DFT results

Crystal  Space group  Method  Unit cell volume [Å³]  Number of formula units Z  Volume per atom [Å³]
Hg₅S₂Se₂Te  No. 44  SevenNet-l3i5 (machine-learned potential)  606.9  2  30.35